DFT-r2SCAN gives Y3Pt12Sb in P4/mmm a product of resistivity and electron mean free path along the least favourable axis of 27.9 ×10⁻¹⁶ Ω m². DFT-r2SCAN gives CuPtAsS2 in Cmc21 a product of resistivity and electron mean free path along the least favourable axis of 497 ×10⁻¹⁶ Ω m². DFT-r2SCAN predicts that Y3Rh9Ga3Si2 in P-62m has a product of resistivity and electron mean free path along the least favourable axis of 45.0 ×10⁻¹⁶ Ω m². DFT-r2SCAN predicts that Zr3Mn8Al in P3m1 has a product of resistivity and electron mean free path along the least favourable axis of 55.4 ×10⁻¹⁶ Ω m². DFT-r2SCAN predicts that Y2Cu2Ga in C2/c has a product of resistivity and electron mean free path along the least favourable axis of 30.6 ×10⁻¹⁶ Ω m². DFT-r2SCAN predicts that BaCuMg2Se4 in Cmcm has a product of resistivity and electron mean free path along the least favourable axis of 118 ×10⁻¹⁶ Ω m². DFT-r2SCAN gives La3Au2Ge4 in C2/m a product of resistivity and electron mean free path along the least favourable axis of 41.2 ×10⁻¹⁶ Ω m². DFT-r2SCAN gives Ti5NbPt6 in Cmmm a product of resistivity and electron mean free path along the least favourable axis of 11.8 ×10⁻¹⁶ Ω m² and a charge-current spin polarization Pj of -2 %. DFT-r2SCAN gives Sc6C3S2 in C2/m a product of resistivity and electron mean free path along the least favourable axis of 41.9 ×10⁻¹⁶ Ω m² and a charge-current spin polarization Pj of 11 %. DFT-r2SCAN predicts that Ta2NbWB4 in Amm2 has a product of resistivity and electron mean free path along the least favourable axis of 15.0 ×10⁻¹⁶ Ω m². DFT-r2SCAN gives Ba3Pt3Ga in C2/m a product of resistivity and electron mean free path along the least favourable axis of 59.8 ×10⁻¹⁶ Ω m². DFT-r2SCAN gives ScMgNi10 in Pmmm a product of resistivity and electron mean free path along the least favourable axis of 12.5 ×10⁻¹⁶ Ω m² and a charge-current spin polarization Pj of 17 %.